At the GGA-PBEsol level, Sn<sub>2</sub>HfO<sub>4</sub> (space group P4<sub>2</sub>/mbc, tetragonal) shows a cell volume V of 476.0 Å³, a number of formula units Z of 4 and a volume per atom of 17.00 Å³. According to r²SCAN, ordered Ta<sub>0.5</sub>Nb<sub>0.5</sub>P (space group Pc, monoclinic) has a cell volume V (8 atoms) of 126.8 Å³ and a volume per atom of 15.85 Å³. According to SevenNet-l3i5+D3(BJ) (machine-learned potential), Y4Hf2ZrO12 (space group P1) has a cell volume V (Z = 1) of 251.9 Å³ and a volume per atom of 13.26 Å³. According to HSE, skutterudite CeOs<sub>4</sub>P<sub>12</sub> has a cell volume V (Z = 2) of 521.9 Å³. According to r²SCAN, TaNi<sub>5</sub>Cu<sub>2</sub> (space group I4/mmm, tetragonal) has a cell volume V of 183.4 Å³ and a number of formula units Z of 2. At the r²SCAN level, Sc<sub>8</sub>ThN<sub>9</sub> (space group P-3m1, trigonal) shows a cell volume V (Z = 1) of 215.6 Å³. At the r²SCAN level, InCuO (space group P-42m, tetragonal) shows a cell volume V of 205.2 Å³ and a number of atoms in the cell of 12. According to r2SCAN+rVV10, GaSeF (space group Pnnm, orthorhombic) has a cell volume V of 229.6 Å³ and a number of atoms in the cell of 12. According to r2SCAN+U, Sr4MnTiO8 (space group Cmmm) has a cell volume V of 369.3 Å³, a number of atoms in the cell of 28 and a volume per atom of 13.19 Å³. According to PET-OMat-S (machine-learned potential), MgRh6Pd (space group C2/m) has a cell volume V of 230.4 Å³ and a number of formula units Z of 2. According to r2SCAN+rVV10, KGaS<sub>2</sub> (space group I-42d, tetragonal) has a cell volume V (Z = 4) of 392.6 Å³. At the SOGGA level, BaSrSb (space group P4/nmm, tetragonal) shows a cell volume V (Z = 2) of 230.0 Å³. At the r²SCAN level, beta-VO(PO<sub>4</sub>) (space group Pnma, orthorhombic) shows a cell volume V (28 atoms) of 333.2 Å³. According to MACE-MPA-0 (machine-learned potential), BaMnO<sub>2</sub> (space group Cmcm, orthorhombic) (remark: doubtful: it relaxed to a cell whose proportions differ from the given one's by over 8%) has a cell volume V (16 atoms) of 288.3 Å³ and a volume per atom of 18.02 Å³. According to GGA-PBEsol, Mg<sub>3</sub>Y<sub>4</sub>Co<sub>2</sub> (space group P2/m, monoclinic) has a cell volume V of 207.3 Å³ and a number of formula units Z of 1. At the r²SCAN level, Fe2VSe3 (space group P21/m) shows a cell volume V of 256.6 Å³ and a number of formula units Z of 2.